First-principles data

With r²SCAN with spin–orbit coupling, we obtain for p-type conduction in copper thiophosphate (Cu<sub>3</sub>PS<sub>4</sub>) (I-42m) (remark: The undoped crystal's own electrons and holes change the coefficient by 10 μV/K or more up to 10¹⁸ per cm³ at 900 K, and the second set's often at heavier doping and lower temperature too. Those values hang on the gap, and on giving electrons and holes the same relaxation time. r2SCAN usually makes a gap too narrow. HSE06 gives these bands a gap of 2.11 eV) a maximum PF/τ at 300 K of 50 ×10¹⁰ W/(m K² s), a maximum PF/τ at 600 K of 89 ×10¹⁰ W/(m K² s) and a maximum PF/τ at 900 K of 100 ×10¹⁰ W/(m K² s).

Calculations on p-type conduction in Cu<sub>2</sub>CdIn<sub>2</sub>Se<sub>5</sub> (Cm) with r²SCAN with spin–orbit coupling (remark: The undoped crystal's own electrons and holes change the coefficient by 10 μV/K or more up to 10¹⁹ per cm³ at 300 K, up to 10²⁰ at 600 K and up to 10²⁰ at 900 K, and the second set's often at heavier doping and lower temperature too. Those values, of which some even have their sign reversed, hang on the gap, and on giving electrons and holes the same relaxation time. r2SCAN can close a real gap. HSE06 gives these bands a gap of 0.58 eV) yield a maximum PF/τ at 300 K of 5.4 ×10¹⁰ W/(m K² s), a maximum PF/τ at 600 K of 13 ×10¹⁰ W/(m K² s) and a maximum PF/τ at 900 K of 25 ×10¹⁰ W/(m K² s).

With HSE06 with spin–orbit coupling, we obtain for negative charge carriers (e⁻) in MgCdTe<sub>2</sub> (Pmn2<sub>1</sub>) a maximum PF/τ at 300 K of 1.6 ×10¹⁰ W/(m K² s), a maximum PF/τ at 600 K of 4.3 ×10¹⁰ W/(m K² s) and a maximum PF/τ at 900 K of 11 ×10¹⁰ W/(m K² s).

Calculations on p-type conduction in BaSbSe<sub>2</sub>F (P-1) with HSE06 with spin–orbit coupling yield a maximum PF/τ at 300 K of 9.5 ×10¹⁰ W/(m K² s), a maximum PF/τ at 600 K of 14 ×10¹⁰ W/(m K² s) and a maximum PF/τ at 900 K of 16 ×10¹⁰ W/(m K² s).

Calculations on p-type conduction in ZnGaAlTe<sub>3</sub>Se (P1) with HSE06 with spin–orbit coupling yield a maximum PF/τ at 300 K of 7.0 ×10¹⁰ W/(m K² s), a maximum PF/τ at 600 K of 25 ×10¹⁰ W/(m K² s) and a maximum PF/τ at 900 K of 43 ×10¹⁰ W/(m K² s).

Calculations on negative charge carriers (e⁻) in lead selenite (PbSeO<sub>3</sub>) (P2<sub>1</sub>/m) with HSE06 with spin–orbit coupling yield a maximum PF/τ at 300 K of 3.8 ×10¹⁰ W/(m K² s), a maximum PF/τ at 600 K of 9.6 ×10¹⁰ W/(m K² s) and a maximum PF/τ at 900 K of 19 ×10¹⁰ W/(m K² s).

Calculations on negative charge carriers (e⁻) in BaGa<sub>2</sub>SiS<sub>6</sub> (P1) with r²SCAN with spin–orbit coupling yield a maximum PF/τ at 300 K of 7.5 ×10¹⁰ W/(m K² s), a maximum PF/τ at 600 K of 21 ×10¹⁰ W/(m K² s) and a maximum PF/τ at 900 K of 36 ×10¹⁰ W/(m K² s).

Calculations on p-type conduction in bismuth telluride (Bi<sub>2</sub>Te<sub>3</sub>) (C2/m) with HSE06 with spin–orbit coupling yield a maximum PF/τ at 300 K of 13 ×10¹⁰ W/(m K² s), a maximum PF/τ at 600 K of 31 ×10¹⁰ W/(m K² s) and a maximum PF/τ at 900 K of 44 ×10¹⁰ W/(m K² s).

Calculations on holes in LaIrO3 (Pnma) with r²SCAN with spin–orbit coupling (remark: The undoped crystal's own electrons and holes change the coefficient by 10 μV/K or more up to 10¹⁹ per cm³ at 900 K, and the second set's often at heavier doping and lower temperature too. Those values hang on the gap, and on giving electrons and holes the same relaxation time. r2SCAN usually makes a gap too narrow. HSE06 gives these bands a gap of 2.16 eV) yield a maximum PF/τ at 300 K of 6.9 ×10¹⁰ W/(m K² s), a maximum PF/τ at 600 K of 19 ×10¹⁰ W/(m K² s) and a maximum PF/τ at 900 K of 25 ×10¹⁰ W/(m K² s).

Calculations on electrons in As2S3 (C2/m) with r²SCAN with spin–orbit coupling (remark: The undoped crystal's own electrons and holes change the coefficient by 10 μV/K or more up to 10¹⁸ per cm³ at 900 K, and the second set's often at heavier doping and lower temperature too. Those values hang on the gap, and on giving electrons and holes the same relaxation time. r2SCAN usually makes a gap too narrow) yield a maximum PF/τ at 300 K of 19 ×10¹⁰ W/(m K² s), a maximum PF/τ at 600 K of 39 ×10¹⁰ W/(m K² s) and a maximum PF/τ at 900 K of 53 ×10¹⁰ W/(m K² s).

With HSE06 with spin–orbit coupling, we obtain for holes in AgGa2AsSe2 (I-4m2) a maximum PF/τ at 300 K of 8.1 ×10¹⁰ W/(m K² s), a maximum PF/τ at 600 K of 26 ×10¹⁰ W/(m K² s) and a maximum PF/τ at 900 K of 47 ×10¹⁰ W/(m K² s).

Calculations on negative charge carriers (e⁻) in strontium trisulfide (SrS<sub>3</sub>) (P-42<sub>1</sub>m) with r²SCAN with spin–orbit coupling yield a maximum power factor divided by relaxation time at 300 K with a Seebeck coefficient magnitude of at least 100 μV/K of 14 ×10¹⁰ W/(m K² s).

Calculations on p-type conduction in Bi<sub>6</sub>WO<sub>12</sub> (R-3) with r²SCAN with spin–orbit coupling yield a maximum PF/τ at 300 K of 8.3 ×10¹⁰ W/(m K² s), a maximum PF/τ at 600 K of 20 ×10¹⁰ W/(m K² s) and a maximum PF/τ at 900 K of 26 ×10¹⁰ W/(m K² s).

Calculations on negative charge carriers (e⁻) in ZrNiGe (Pnma) with HSE06 with spin–orbit coupling yield a maximum PF/τ at 300 K of 11 ×10¹⁰ W/(m K² s), a maximum PF/τ at 600 K of 26 ×10¹⁰ W/(m K² s) and a maximum PF/τ at 900 K of 36 ×10¹⁰ W/(m K² s).

Calculations on p-type conduction in Cu<sub>2</sub>CdSiSe<sub>4</sub> (I-42m) with HSE06 with spin–orbit coupling yield a maximum power factor divided by relaxation time at 300 K with a Seebeck coefficient magnitude of at least 100 μV/K of 10 ×10¹⁰ W/(m K² s).

Calculations on negative charge carriers (e⁻) in zinc disulfate (ZnS<sub>2</sub>O<sub>7</sub>) (P-1) with r²SCAN with spin–orbit coupling yield a maximum PF/τ at 300 K of 3.1 ×10¹⁰ W/(m K² s), a maximum PF/τ at 600 K of 8.5 ×10¹⁰ W/(m K² s) and a maximum PF/τ at 900 K of 15 ×10¹⁰ W/(m K² s).

With r²SCAN with spin–orbit coupling, we obtain for p-type conduction in ZnGaAlSe<sub>4</sub> (I-4) a maximum power factor divided by relaxation time at 300 K with a Seebeck coefficient magnitude of at least 100 μV/K of 13 ×10¹⁰ W/(m K² s).

With r²SCAN with spin–orbit coupling, we obtain for holes in LaOSe (Cmce) (remark: The undoped crystal's own electrons and holes change the coefficient by 10 μV/K or more up to 10¹⁹ per cm³ at 900 K, and the second set's often at heavier doping and lower temperature too. Those values hang on the gap, and on giving electrons and holes the same relaxation time. r2SCAN usually makes a gap too narrow. HSE06 gives these bands a gap of 1.38 eV) a maximum PF/τ at 300 K of 8.6 ×10¹⁰ W/(m K² s), a maximum PF/τ at 600 K of 17 ×10¹⁰ W/(m K² s) and a maximum PF/τ at 900 K of 25 ×10¹⁰ W/(m K² s).

With HSE06 with spin–orbit coupling, we obtain for electrons in Zn2GeO4 (P4122) a maximum PF/τ at 600 K of 6.1 ×10¹⁰ W/(m K² s) and a maximum PF/τ at 900 K of 11 ×10¹⁰ W/(m K² s).

Calculations on negative charge carriers (e⁻) in Ca<sub>3</sub>Cu<sub>2</sub>Zn<sub>2</sub>P<sub>4</sub> (P-3m1) with r²SCAN with spin–orbit coupling (remark: The undoped crystal's own electrons and holes change the coefficient by 10 μV/K or more up to 10¹⁹ per cm³ at 300 K, up to 10²⁰ at 600 K and up to 10²⁰ at 900 K, and the second set's often at heavier doping and lower temperature too. Those values, of which some even have their sign reversed, hang on the gap, and on giving electrons and holes the same relaxation time. r2SCAN usually makes a gap too narrow. HSE06 gives these bands a gap of 0.64 eV) yield a maximum PF/τ at 300 K of 11 ×10¹⁰ W/(m K² s), a maximum PF/τ at 600 K of 36 ×10¹⁰ W/(m K² s) and a maximum PF/τ at 900 K of 66 ×10¹⁰ W/(m K² s).

With r²SCAN with spin–orbit coupling, we obtain for negative charge carriers (e⁻) in ZnGa<sub>2</sub>SiAs<sub>4</sub> (I-42m) a maximum PF/τ at 300 K of 17 ×10¹⁰ W/(m K² s), a maximum PF/τ at 600 K of 56 ×10¹⁰ W/(m K² s) and a maximum PF/τ at 900 K of 100 ×10¹⁰ W/(m K² s).

With HSE06 with spin–orbit coupling, we obtain for electrons in β-MgMoO4 (C2/m) a maximum PF/τ at 300 K of 6.4 ×10¹⁰ W/(m K² s), a maximum PF/τ at 600 K of 9.8 ×10¹⁰ W/(m K² s) and a maximum PF/τ at 900 K of 11 ×10¹⁰ W/(m K² s).

With r²SCAN with spin–orbit coupling, we obtain for negative charge carriers (e⁻) in LuWO<sub>4</sub>Cl (P-1) a maximum PF/τ at 300 K of 5.5 ×10¹⁰ W/(m K² s), a maximum PF/τ at 600 K of 13 ×10¹⁰ W/(m K² s) and a maximum PF/τ at 900 K of 17 ×10¹⁰ W/(m K² s).

Calculations on negative charge carriers (e⁻) in PbSnTe<sub>2</sub> (P4/mmm) with HSE06 with spin–orbit coupling yield a maximum PF/τ at 300 K of 6.5 ×10¹⁰ W/(m K² s), a maximum PF/τ at 600 K of 29 ×10¹⁰ W/(m K² s) and a maximum PF/τ at 900 K of 68 ×10¹⁰ W/(m K² s).

With HSE06 with spin–orbit coupling, we obtain for negative charge carriers (e⁻) in Sr<sub>2</sub>ZrO<sub>4</sub> (Pbam) a maximum PF/τ at 300 K of 3.8 ×10¹⁰ W/(m K² s), a maximum PF/τ at 600 K of 11 ×10¹⁰ W/(m K² s) and a maximum PF/τ at 900 K of 20 ×10¹⁰ W/(m K² s).

With r²SCAN with spin–orbit coupling, we obtain for holes in K2SnO2 (P212121) a maximum PF/τ at 300 K of 5.1 ×10¹⁰ W/(m K² s), a maximum PF/τ at 600 K of 10 ×10¹⁰ W/(m K² s) and a maximum PF/τ at 900 K of 13 ×10¹⁰ W/(m K² s).

Calculations on holes in K2HgO2 (I4/mmm) with r²SCAN with spin–orbit coupling yield a maximum PF/τ at 300 K of 6.5 ×10¹⁰ W/(m K² s), a maximum PF/τ at 600 K of 15 ×10¹⁰ W/(m K² s) and a maximum PF/τ at 900 K of 18 ×10¹⁰ W/(m K² s).

With r²SCAN with spin–orbit coupling, we obtain for holes in SiAsTe3 (R-3) (remark: The undoped crystal's own electrons and holes change the coefficient by 10 μV/K or more up to 10¹⁸ per cm³ at 600 K and up to 10¹⁹ at 900 K, and the second set's often at heavier doping and lower temperature too. Those values hang on the gap, and on giving electrons and holes the same relaxation time. r2SCAN usually makes a gap too narrow. HSE06 gives these bands a gap of 0.89 eV) a maximum PF/τ at 300 K of 12 ×10¹⁰ W/(m K² s), a maximum PF/τ at 600 K of 26 ×10¹⁰ W/(m K² s) and a maximum PF/τ at 900 K of 40 ×10¹⁰ W/(m K² s).

With HSE06 with spin–orbit coupling, we obtain for p-type conduction in Zn<sub>3</sub>TeS<sub>2</sub> (Cc) a maximum PF/τ at 300 K of 7.0 ×10¹⁰ W/(m K² s), a maximum PF/τ at 600 K of 19 ×10¹⁰ W/(m K² s) and a maximum PF/τ at 900 K of 30 ×10¹⁰ W/(m K² s).

Calculations on holes in InP3 (R-3m) with HSE06 with spin–orbit coupling yield a maximum PF/τ at 300 K of 5.9 ×10¹⁰ W/(m K² s), a maximum PF/τ at 600 K of 17 ×10¹⁰ W/(m K² s) and a maximum PF/τ at 900 K of 28 ×10¹⁰ W/(m K² s).

With HSE06 with spin–orbit coupling, we obtain for negative charge carriers (e⁻) in CaCu<sub>4</sub>As<sub>2</sub> (R-3m) a maximum PF/τ at 300 K of 2.6 ×10¹⁰ W/(m K² s), a maximum PF/τ at 600 K of 7.7 ×10¹⁰ W/(m K² s) and a maximum PF/τ at 900 K of 12 ×10¹⁰ W/(m K² s).

Calculations on p-type conduction in bismuth oxyselenide (Bi<sub>2</sub>O<sub>2</sub>Se) (C2/c) with r²SCAN with spin–orbit coupling (remark: The undoped crystal's own electrons and holes change the coefficient by 10 μV/K or more up to 10¹⁸ per cm³ at 900 K, and the second set's often at heavier doping and lower temperature too. Those values hang on the gap, and on giving electrons and holes the same relaxation time. r2SCAN usually makes a gap too narrow. HSE06 gives these bands a gap of 1.41 eV) yield a maximum PF/τ at 300 K of 30 ×10¹⁰ W/(m K² s), a maximum PF/τ at 600 K of 52 ×10¹⁰ W/(m K² s) and a maximum PF/τ at 900 K of 62 ×10¹⁰ W/(m K² s).